formula & symmetry & system & functional & result \\
\hline
C$_4$H$_{12}$I$_2$CuN$_{20}$ & P4nc & - & HSE06+D3(BJ) & hole mass (harmonic mean over directions) 1.091 m_e; largest spin moment on one atom 0.748 μB \\
HgSnSe & Cmme & - & r²SCAN+rVV10 & interband ε2 (3 eV) 20; interband ε2 (5 eV) 4.9 \\
olivine-type NaYbGeO$_4$ & - & - & DFT-r2SCAN & net magnetic moment 0.14 μB per atom \\
zirconium vanadium aluminum nitride (Zr$_2$VAlN) & P4/mmm & - & DFT-r2SCAN & states at the Fermi level 0.74 per eV per atom \\
ScZr$_3$ intermetallic & P6$_3$/mmc & - & DFT-r2SCAN & mean energy of a set of vacancies 2.66 eV \\
HfAs$_2$O$_7$ & P2$_1$/c & arsenic antisite on the hafnium site & DD-RSH-CAM & transition level above valence band (+1/-1) 5.35 eV; transition level below conduction band (+1/-1) 3.52 eV \\
Zr$_8$Co$_3$Zn intermetallic & C222 & - & DFT-r2SCAN & mean Bader basin volume (Zr) 18.5 Å³; mean Bader basin volume (Co) 19.4 Å³; mean Bader basin volume (Zn) 19.8 Å³ \\
Ni2ZrAl & Fm-3m & - & BLYP & net magnetic moment 0.00 μB per atom \\